formula & space group & method & unit cell volume [Å³] & number of formula units Z & volume per atom [Å³] \\
\hline
AgInTeSe & #1 & BEEF-vdW & 317.6 & 3 & 26.47 \\